Simulation summary

1. RuCaSr₂O₆ (I4/m): PBEsol (remark: without LO-TO splitting) top zone-centre optical mode 745 1/cm
2. chalcopyrite CuGaS2 (I-42d): GW (G₀W₀@r²SCAN) Z factor at the valence band edge 0.72, Z factor at the conduction band edge 0.79